Ni₃NbSi₂ (space group C2/m) by DFT-r2SCAN -> reflectance (450 nm) 49 %, reflectance (550 nm) 50 %, reflectance (633 nm) 51 %, reflectance (650 nm) 52 %
SnIn₃Ag₄Sr₂ (space group P-4m2) by DFT-r2SCAN -> electrons per atom (filled shells, Sn 5s) 1.6, band centre from the Fermi level (filled shells, Sn 5s) -7.26 eV, electrons per atom (filled shells, Sn 5p) 3.1, band centre from the Fermi level (filled shells, Sn 5p) -2.60 eV
Rh₅Ir₅Mn₂ (space group Pmmm), SL with (m, n) = (1, 1) by MACE-MPA-0 (machine-learned potential) -> bulk modulus 282 GPa
Ga₂Cu₅Ir (space group Pbam) by DFT-r2SCAN -> interband ε2 (3 eV) 13, interband ε2 (5 eV) 8.5